DFT results

| compound | space group | case | experimental value | theory | result |
|---|---|---|---|---|---|
| Mg2Mn(PO4)2 | P21/c | - | - | r2SCAN+U | one-dimensional r.m.s. amplitude of vibration of magnesium atoms at 298 K 0.085 Å; one-dimensional r.m.s. amplitude of vibration of manganese atoms at 298 K 0.085 Å; one-dimensional r.m.s. amplitude of vibration of phosphorus atoms at 298 K 0.072 Å; one-dimensional r.m.s. amplitude of vibration of oxygen atoms at 298 K 0.093 Å |
| Rb₃BiO₃ | P2₁3 | - | - | r²SCAN | c_v at 298 K 0.308 J/g·K |
| AgAlSiTe₃Se | P1 | - | - | PBEsol | bulk modulus B 34 GPa |
| RhPSe | P2₁/c | - | - | r²SCAN | band gap pressure coefficient 8.4 meV/GPa; calculated bandgap volume deformation potential α_V -1.22 eV; calculated logarithmic volume derivative of the minimum direct bandgap -1.33 eV; bulk modulus −V(∂P/∂V) 146 GPa |
| L12 TaCo3 | Pm-3m | - | density 12.25 g/cm³ (α, Cu3Au type, X-ray density, metastable phase, X-ray diffraction) | r²SCAN | density ρ 12.56 g/cc; atomization energy per atom 5.57 eV atom⁻¹; N(E_F) 0.67 per eV per atom |
| CrNbO₄ | P2/c | - | - | r2SCAN+U shifted to the HSE06 gap | photon energy at which the direct absorption coefficient reaches 1 μm⁻¹ 3.73 eV; calculated offset of the absorption onset above the band gap 0.23 eV; photon energy at which the direct absorption coefficient reaches 10 μm⁻¹ 4.28 eV; absorption coefficient at 589 nm from direct transitions 0.00 per μm; ideal solar cell efficiency η (thickness L = 0.5 μm, direct absorption) 0.4 % |
| HfZrZnGa | I4̄m2 | - | - | r²SCAN | lowest zone-centre optic mode frequency (negative when imaginary) 137.9 cm^-1 |
| PtS₄F | P1̄ | - | - | r2SCAN+rVV10 | modulus of elasticity in shear 15.1 GPa; elastic modulus 37.5 GPa; Poisson's coefficient ν 0.24; density ρ 4.39 g/cc; bulk modulus −V(∂P/∂V) 12.4 GPa; elastic anisotropy index Aᵁ 20 |
| La2Rh4ZnP3 | P-4m2 | - | - | r²SCAN | ε″ (interband, 3 eV) 15; ε″ (interband, 5 eV) 8.2 |
| GeSi₂O₆ | C2/c | - | - | PBEsol | modulus of elasticity in shear 16 GPa; elastic modulus 33 GPa |
| Ba₃La₃MgTe₈ | R3̄m | - | - | r2SCAN+rVV10 | unscreened plasma energy of the conduction electrons 1.93 eV; lowest volume plasmon energy E_p 0.75 eV; extent of the optically clear region above the plasmon energy 1.54 eV; solar energy absorption of an opaque layer 78 %; VLT (10 nm film) 79 %; width of the hyperbolic region 0.00 eV |
| Fd-3m Ge(110) on P3121 Se(10-10) | - | - | - | r2SCAN+rVV10 | work per unit area to separate the interface into two free surfaces 0.96 J/m²; shortest interatomic distance across the interface 2.37 Å; interface dipole barrier -0.33 eV |
| Al2AsP | P-4m2 | interstitial H, in the growth that favours it most | - | r2SCAN with HSE06 band edges | formation energy for E_F in the middle of the band gap 1.86 eV |
| La5Ni2Al3 | Cmcm | (110) surface, no spin | - | r²SCAN | surface energy 0.9 J/m² |
| MoNi₃ | Pmmn | calculated at 600 K | - | r²SCAN | frequency ω at which the normalized cumulative κ_L reaches 50% 140 cm^-1; frequency ω at which the normalized cumulative κ_L reaches 90% 219 cm^-1 |
| Mn₃O₂F₄ | C2/m | - | - | r2SCAN+U shifted to the HSE06 gap | index of refraction for b-polarized light (589 nm) 1.70; refractive index at 589 nm for light polarized at 40° to a 2.29; 589 nm refractive index for polarization 20° off the c-axis 2.66 |